Calculations on tetragonal Hg1 S2 Te1 Zn2 (I-4m2) (at 1.5 GPa) with HSE yield a volume change of -2.386 %.